With r2SCAN meta-GGA, we obtain for YbNaSiO4 in Pnma a conventional cell volume of 355.6 Å³ and a number of formula units Z of 4.
Calculations on Ta5Cu4Ge4 in I4/m with DFT (PBEsol) yield a conventional cell volume (Z = 2) of 380.1 Å³ and a volume per atom of 14.62 Å³.
With PET-OMat-S (machine-learned potential), we obtain for Co3Mo in I4/mmm a conventional cell volume (Z = 2) of 92.97 Å³.
With r2SCAN meta-GGA, we obtain for BiRuO3 in Pm-3m a conventional cell volume of 61.73 Å³, a number of atoms in the cell of 5 and a volume per atom of 12.35 Å³.
With r2SCAN meta-GGA, we obtain for Nb2Hf3Sb3 in P4/nmm a conventional cell volume of 345.6 Å³ and a number of atoms in the cell of 16.
With r2SCAN+rVV10, we obtain for GeSe3 in Cmce a conventional cell volume of 911.7 Å³ and a number of formula units Z of 8.
With r2SCAN meta-GGA, we obtain for UGeTe4 in Cmc21 a conventional cell volume of 817.0 Å³ and a number of formula units Z of 4.
With r2SCAN meta-GGA, we obtain for InScS2 in P63/mmc a conventional cell volume (Z = 2) of 180.2 Å³.
Calculations on In2FeMn in P4/mmm with DFT (PBEsol) yield a conventional cell volume (Z = 1) of 64.81 Å³.
Calculations on Al2PSb in Pm with DFT (PBE) yield a conventional cell volume of 301.1 Å³ and a number of formula units Z of 3.
Calculations on alpha-MnTe with DFT (PBE) yield a conventional cell volume of 94.29 Å³ and a number of atoms in the cell of 4.
With Vashishta (force field), we obtain for moissanite-6H (SiC) a conventional cell volume of 123.8 Å³ and a number of atoms in the cell of 12.